crystal & space group & functional & cell volume V (8 atoms) [Å³] \\
\hline
InGaTe2 & P-6m2 & PBE+D3(BJ) & 258.4 \\